DFT results

AlNi2 in I4/mcm
functional: HSE06
volume of the unit cell (12 atoms): 142.8 Å³
volume per atom: 11.90 Å³

NiCu in R-3m
functional: AM05
volume of the unit cell (hexagonal axes): 129.3 Å³
number of atoms in the cell: 12

tungsten mononitride (WN) in Pnma
functional: optB86b-vdW
volume of the unit cell (Z = 4): 81.45 Å³

Sn3GeO8 in C2/m
functional: r2SCAN+rVV10
volume of the unit cell: 270.5 Å³
number of atoms in the cell: 24
volume per atom: 11.27 Å³

hafnium titanate (HfTiO4) in Cmmm
functional: PBEsol
volume of the unit cell (12 atoms): 136.1 Å³
volume per atom: 11.34 Å³

Au3Na2CsSb2 in R-3m
functional: r2SCAN
volume of the unit cell (hexagonal axes, Z = 3): 688.3 Å³
volume per atom: 28.68 Å³

Cs2NaS in P63/mmc
functional: vdW-DF3-opt2
volume of the unit cell: 376.3 Å³
number of formula units Z: 2
volume per atom: 47.04 Å³

FePdPt2Ni4 in P-4m2
functional: PET-OMat-S (machine-learned potential)
volume of the unit cell (16 atoms): 204.9 Å³

silver antimony sulfide (AgSbS2) in Pnma
functional: r2SCAN
volume of the unit cell: 382.4 Å³
number of formula units Z: 4
volume per atom: 23.90 Å³

Mn4Bi3 in C2/m
functional: PBEsol
volume of the unit cell: 549.8 Å³
number of atoms in the cell: 28

Ni4MgLa2As3 in P-4m2
functional: r2SCAN
volume of the unit cell (Z = 1): 172.1 Å³

Cd2PbS3 in P3m1
functional: r2SCAN
volume of the unit cell: 170.4 Å³
number of atoms in the cell: 6

Sc2ZnGa in Fm-3m
functional: PBEsol
volume of the unit cell: 287.8 Å³
number of atoms in the cell: 16
volume per atom: 17.99 Å³

Bi2NiPd in P-3m1
functional: MACE-MPA-0 (machine-learned potential)
volume of the unit cell (4 atoms): 85.71 Å³
volume per atom: 21.43 Å³

SnGeTe3 in R-3
functional: r2SCAN+rVV10
volume of the unit cell (hexagonal axes): 940.1 Å³
number of formula units Z: 6
volume per atom: 31.34 Å³

Sn3Fe4Hf4Sb in P-43m
functional: r2SCAN
volume of the unit cell (Z = 1): 237.8 Å³